Within DFT (r2SCAN), Zr2V2C3Si (Imm2) is found to have a conventional cell volume (Z = 2) of 201.4 Å³ and a volume per atom of 12.59 Å³.
Ti2Pt3S3Se7 (No. 156) was studied in r2SCAN+D3(BJ), where its conventional cell volume equals 313.6 Å³ and its number of atoms in the cell equals 15.
KBa2Hf2SbO9 (No. 164) was studied in DFT (r2SCAN), where its conventional cell volume equals 209.4 Å³ and its number of formula units Z equals 1.
Within TM, YScIn2N4 (No. 99) is found to have a conventional cell volume of 103.1 Å³, a number of formula units Z of 1 and a volume per atom of 12.89 Å³.
beta-SrSi2 (No. 141) was studied in DFT (r2SCAN), where its conventional cell volume (Z = 4) equals 273.4 Å³ and its volume per atom equals 22.78 Å³.
clinopyroxene LiCrGe2O6 (No. 14) was studied in AM05, where its conventional cell volume (40 atoms) equals 434.4 Å³ and its volume per atom equals 10.86 Å³.
YCdSi (No. 189) was studied in DFT (r2SCAN), where its conventional cell volume equals 193.1 Å³ and its number of formula units Z equals 3.
Within PET-OMat-S (machine-learned potential), Ta3Mo4 (No. 139) is found to have a conventional cell volume (14 atoms) of 233.7 Å³.
Within DFT (r2SCAN), chalcopyrite CuGaTe2 is found to have a conventional cell volume (16 atoms) of 437.3 Å³ and a volume per atom of 27.33 Å³.
Within DFT (r2SCAN), Li4NH (No. 88) is found to have a conventional cell volume of 229.5 Å³ and a number of formula units Z of 4.
Sn2Se3 (R-3m) was studied in vdW-DF-cx, where its conventional cell volume (hexagonal axes) equals 381.1 Å³ and its number of atoms in the cell equals 15.
HfZrTaTe4Se2 (No. 8) was studied in rVV10, where its conventional cell volume (Z = 2) equals 514.4 Å³.